Simulation summary

| Crystal | Symmetry | System | Method | Remark | Result |
|---|---|---|---|---|---|
| Hg2SeTe | R3m | +3% biaxial strain in the (11-20) plane | Stillinger-Weber (force field) | without LO-TO splitting | highest optical phonon frequency at Γ 201 1/cm |
| Pb2Zn5S4Se3 | R3m | - | PBEsol | doubtful: the gap is so narrow that the bands may be crossed or inverted | theoretical energy band gap 0.1 eV |
| GeSn₃S₆Te₂ | #156 | - | r2SCAN+D3(BJ) | - | ΔHf -0.3 eV/atom |
| 4H-SiC | P63mc | As on Si's site next to O on C's site | r2SCAN | - | relative energy of the most stable configuration found at 3.61 Å separation (q = +3, closest pair set to zero) -0.81 eV |